vacancy-ordered double perovskite cesium hafnium bromide (space group Fm-3m); HSE06+BSE; E_b^exc of the direct-exciton ground state 1.749 eV; energy of the first bright exciton 3.236 eV; n(589 nm) with excitonic effects 1.964